First-principles data

At the r2SCAN+rVV10 level, NaCl-type MnTe (at 300 K) shows a median phonon MFP for thermal transport of 11 nm, a median group velocity of heat-carrying phonons of 2.1 km/s and a median relaxation time of heat-carrying phonons of 4.7 ps.
According to r2SCAN, monoclinic Ca5MnS6 (C2/m) has a maximum spin moment within an atomic sphere of 4.50 μ_B.
According to HSE06, tetragonal AcLaNb2O8 (I-4) has a theoretical smallest direct band-gap energy Eg,dir of 5.86 eV, a theoretical E_gap with SO coupling of 5.75 eV and a theoretical direct band gap with SOC of 5.84 eV.
According to r2SCAN+rVV10, orthorhombic AlScSe3 (Ama2) has a formation energy relative to the convex hull of 25 meV per atom, an atomization energy per atom of 4.68 eV atom⁻¹ and a density of 3.89 g cm⁻³.
According to r2SCAN and HSE06, orthorhombic Ba2O5Ta (Pnma) has a frequency of the highest polar LO mode of 807 cm⁻¹.
At the r2SCAN with HSE06 band edges level, F_O in monoclinic O6SbScSr2 (site 4e at 0.2 0.01 0.26) shows a zero-phonon line for hole capture in charge state -1 of 3.95 eV, a Franck–Condon shift for hole capture at charge -1 of 1.35 eV, a mean phonon energy ħω for hole capture at q = -1 of 68 meV, a lower-bound Huang-Rhys factor for capture of a hole by the defect with charge -1 of 19.8, a classical hole capture barrier from the configuration coordinate diagram (initial charge -1) of 1.25 eV and a vertical emission energy for radiative hole capture by the -1 state of 2.60 eV.
At the r2SCAN+rVV10 level, neutral v_Hf in cubic HfNi4Zr (F-43m) (24-atom cell) shows an average DOS within approximately ±0.4 eV of the Fermi level of 0.785 states/eV per atom.
At the r2SCAN level, KPo4Te3 (Pm-3m) shows a difference in reflectivity between polarization directions at a wavelength of 633 nm of 0 points.
According to r2SCAN, orthorhombic B6TaV4 (Cmmm) has an electric field gradient (EFG) Vzz at tantalum nuclei of 6.61 ×10²¹ V/m², an asymmetry parameter η of the Ta EFG tensor of 0.82, a modulus of the tantalum nuclear quadrupole coupling e²Qq/h of 506 MHz and a frequency of the uppermost Ta NQR line of 101 MHz.
At the r2SCAN+rVV10 level, the trigonal Bi2In2Te5(10-10) surface (P-3m1) (BiTe2-terminated, with In2Te beneath) shows a surface energy per unit area of 0.4 J m-2.
According to r2SCAN, tetragonal GaLaNPd (P4/nmm) has an average volume per atom of 18 Å3/atom.
According to r2SCAN, monoclinic Ca11Fe2N10 (Cm) has a ΔHf of -0.9 eV atom⁻¹.